First-principles data

Q: What does PBEsol give for B2 rhodium monosilicide (wavelength: 633, thickness: 10)?
A: The lowest plasma energy Ep over electric-field directions is 6.90 eV, the reflectivity R(λ = 633 nm) is 50 %, the LSPR quality factor −ε′/ε″ (λ = 633 nm) is 0.25, the L* is 72, the a* (redness/greenness) is 3 and the b* is 5.

Task: estimate the r²SCAN result for tetragonal Hf2TiSb in I-4 (wavelength: 633, thickness: 10).
Answer: lowest plasma energy Ep over electric-field directions 1.02 eV, ratio of the second-largest to the largest principal plasma energy 0.57, reflectivity R(λ = 633 nm) 53 %, LSPR quality factor −ε′/ε″ (λ = 633 nm) 0.00, L* 77 and a* (redness/greenness) 0.00

Task: estimate the PBE result for orthorhombic Y3CuC4 in Immm (wavelength: 633, thickness: 10).
Answer: lowest plasma energy Ep over electric-field directions 2.18 eV, energy Epl of the lowest-lying plasmon 14.66 eV, transparency bandwidth above the lowest plasmon energy 0.26 eV, reflectivity R(λ = 633 nm) 42 %, LSPR quality factor −ε′/ε″ (λ = 633 nm) 0.00 and L* 68

Task: estimate the r²SCAN result for trigonal Ta2Si2CN4 in P-3m1 (wavelength: 633, thickness: 10).
Answer: lowest plasma energy Ep over electric-field directions 0.28 eV, transparency bandwidth above the lowest plasmon energy 0.00 eV, reflectivity R(λ = 633 nm) 30 %, LSPR quality factor −ε′/ε″ (λ = 633 nm) 0.00, L* 56 and a* (redness/greenness) 4

Task: estimate the r²SCAN result for cubic Li2PdSi in F-43m.
Answer: lowest plasma energy Ep over electric-field directions 7.63 eV, solar absorptance αs (flat surface) 17 %, LSPR quality factor −ε′/ε″ (λ = 633 nm) 5.70, reflectivity R(λ = 633 nm) 91 % and luminous transmittance in daylight (10 nm film) 68 %

Task: estimate the PBEsol result for tetragonal MgPd4PtSe in P4/mmm (wavelength: 633, thickness: 10).
Answer: lowest plasma energy Ep over electric-field directions 2.89 eV, ratio of the second-largest to the largest principal plasma energy 0.79, reflectivity R(λ = 633 nm) 66 %, LSPR quality factor −ε′/ε″ (λ = 633 nm) 0.55, L* 82 and a* (redness/greenness) 2

Q: What does PBE give for tetragonal Pt2NiGe in I4/mcm (wavelength: 633, thickness: 10)?
A: The lowest plasma energy Ep over electric-field directions is 1.43 eV, the reflectivity R(λ = 633 nm) is 68 %, the LSPR quality factor −ε′/ε″ (λ = 633 nm) is 0.05, the L* is 85, the a* (redness/greenness) is -1 and the b* is 7.

Task: estimate the PBEsol result for cubic MgZrPt in F-43m (wavelength: 633, thickness: 10).
Answer: lowest plasma energy Ep over electric-field directions 3.53 eV, reflectivity R(λ = 633 nm) 49 %, LSPR quality factor −ε′/ε″ (λ = 633 nm) 0.00, L* 81, a* (redness/greenness) -16 and b* 14

Q: What does r²SCAN give for tetragonal NaSrBiI2 in I4/mmm?
A: The lowest plasma energy Ep over electric-field directions is 0.00 eV, the solar absorptance αs (flat surface) is 52 %, the LSPR quality factor −ε′/ε″ (λ = 1064 nm) is 5.29, the reflectivity R(λ = 1064 nm) is 68 % and the ΔR between polarizations at 1064 nm is 74 points.

Task: estimate the r²SCAN result for orthorhombic Sr2Cu3O5 in Immm.
Answer: lowest plasma energy Ep over electric-field directions 0.26 eV, solar absorptance αs (flat surface) 61 %, LSPR quality factor −ε′/ε″ (λ = 633 nm) 0.00, reflectivity R(λ = 633 nm) 37 % and luminous transmittance in daylight (10 nm film) 91 %

Task: estimate the r²SCAN result for hexagonal Na2Sb in P-62m.
Answer: lowest plasma energy Ep over electric-field directions 0.46 eV, solar absorptance αs (flat surface) 56 %, LSPR quality factor −ε′/ε″ (λ = 555 nm) 0.00, reflectivity R(λ = 555 nm) 49 % and ΔR between polarizations at 555 nm 60 points

Task: estimate the PBEsol result for rhombohedral Sc2B in R-3m (wavelength: 633, thickness: 10).
Answer: lowest plasma energy Ep over electric-field directions 1.69 eV, ratio of the second-largest to the largest principal plasma energy 1, reflectivity R(λ = 633 nm) 66 %, LSPR quality factor −ε′/ε″ (λ = 633 nm) 0.82, L* 79 and a* (redness/greenness) 4

Task: estimate the r²SCAN result for IrI2F2 in Cmmm.
Answer: lowest plasma energy Ep over electric-field directions 1.82 eV, solar absorptance αs (flat surface) 63 %, LSPR quality factor −ε′/ε″ (λ = 633 nm) 0.00, reflectivity R(λ = 633 nm) 31 % and luminous transmittance in daylight (10 nm film) 66 %

Q: What does PBEsol give for hexagonal YRu3B2 in P6/mmm (wavelength: 633, thickness: 10)?
A: The lowest plasma energy Ep over electric-field directions is 3.91 eV and the imaginary part of the interband dielectric function averaged over 800–2500 nm is 45.8.

Q: What does r²SCAN give for rhombohedral ZrCl3 (zirconium(III) chloride) in R-3c?
A: The lowest plasma energy Ep over electric-field directions is 0.10 eV, the solar absorptance αs (flat surface) is 69 %, the LSPR quality factor −ε′/ε″ (λ = 633 nm) is 0.00, the reflectivity R(λ = 633 nm) is 36 % and the luminous transmittance in daylight (10 nm film) is 98 %.

Task: estimate the PBEsol result for KAg2Sn2 in I4/mmm (wavelength: 633, thickness: 10).
Answer: lowest plasma energy Ep over electric-field directions 4.65 eV, ratio of the second-largest to the largest principal plasma energy 0.82, transparency bandwidth above the lowest plasmon energy 0.00 eV, reflectivity R(λ = 633 nm) 48 %, LSPR quality factor −ε′/ε″ (λ = 633 nm) 0.00 and L* 76

Task: estimate the PBEsol result for tetragonal BaNi2Sb2 in I4/mmm (wavelength: 633, thickness: 10).
Answer: lowest plasma energy Ep over electric-field directions 4.08 eV, ratio of the second-largest to the largest principal plasma energy 0.91, reflectivity R(λ = 633 nm) 51 %, LSPR quality factor −ε′/ε″ (λ = 633 nm) 0.16, L* 67 and a* (redness/greenness) 10

Task: estimate the r2SCAN+rVV10 result for hexagonal NaYI3 in P6_322.
Answer: lowest plasma energy Ep over electric-field directions 0.87 eV and solar absorptance αs (flat surface) 78 %

Q: What does PBEsol give for tetragonal MgAuCd in I4mm (wavelength: 350, thickness: 10)?
A: The lowest plasma energy Ep over electric-field directions is 7.37 eV, the ratio of the second-largest to the largest principal plasma energy is 1, the reflectivity R(λ = 350 nm) is 73 %, the LSPR quality factor −ε′/ε″ (λ = 350 nm) is 1.65, the L* is 86 and the a* (redness/greenness) is 1.

Task: estimate the r2SCAN+rVV10 result for rocksalt tin antimonide in Fm-3m.
Answer: lowest plasma energy Ep over electric-field directions 8.78 eV, solar absorptance αs (flat surface) 16 %, LSPR quality factor −ε′/ε″ (λ = 633 nm) 1.33, reflectivity R(λ = 633 nm) 83 %, luminous transmittance in daylight (10 nm film) 13 % and ΔR between polarizations at 633 nm 0 points

Task: estimate the r²SCAN result for Mg2Pt2SnSb in R3m.
Answer: lowest plasma energy Ep over electric-field directions 5.65 eV, solar absorptance αs (flat surface) 30 %, LSPR quality factor −ε′/ε″ (λ = 633 nm) 2.47, reflectivity R(λ = 633 nm) 80 % and luminous transmittance in daylight (10 nm film) 69 %

Q: What does r²SCAN give for cubic Os2BeSi in Fm-3m (wavelength: 400, thickness: 10)?
A: The lowest plasma energy Ep over electric-field directions is 8.88 eV, the transparency bandwidth above the lowest plasmon energy is 0.00 eV, the reflectivity R(λ = 400 nm) is 25 %, the LSPR quality factor −ε′/ε″ (λ = 400 nm) is 0.00, the L* is 91 and the a* (redness/greenness) is -12.

Q: What does r2SCAN+rVV10 give for rhombohedral Rb2Ba2Pt in R-3m?
A: The lowest plasma energy Ep over electric-field directions is 2.52 eV and the solar absorptance αs (flat surface) is 50 %.

Task: estimate the PBEsol result for tetragonal NaBa2Tl9 in P4/mmm (wavelength: 633, thickness: 10).
Answer: lowest plasma energy Ep over electric-field directions 3.47 eV, ratio of the second-largest to the largest principal plasma energy 1, reflectivity R(λ = 633 nm) 81 %, LSPR quality factor −ε′/ε″ (λ = 633 nm) 1.62, L* 91 and a* (redness/greenness) -1